First-principles data

According to r2SCAN+SOC, cubic CrSi (No. 221) (remark: another spin order may be lower) has a net moment per formula unit of 1.89 μB.